First-principles data

Crystal & Space group & Method & Result \\
\hline
RbCrF3 & P3121 & r²SCAN & unit cell volume 226.8 Å³; number of formula units Z 3 \\
Zr3Hf5Si8 & Pm & r²SCAN & cell volume 274.7 Å³; number of formula units Z 1 \\
Na2CuAsS4 & I-42m & GGA-PBEsol & conventional cell volume 357.7 Å³; number of atoms in the cell 16 \\
Pd2GeO6 & C2/m & r2SCAN+rVV10 & unit cell volume 200.9 Å³; number of formula units Z 2 \\
Ca5V3O13 & P63/m & r²SCAN & conventional cell volume (42 atoms) 580.4 Å³; volume per atom 13.82 Å³ \\
chalcopyrite LiInTe2 & I-42d & HSE & unit cell volume 530.1 Å³; number of atoms in the cell 16 \\
GaB$_4$P$_4$Sb & #44 & PET-MAD-S 1.6 (machine-learned potential) & conventional cell volume 286.4 Å³; number of atoms in the cell 20 \\
K$_4$Cu$_3$NiF$_{12}$ & #229 & PBE+U & conventional cell volume (Z = 2) 544.0 Å³; volume per atom 13.60 Å³ \\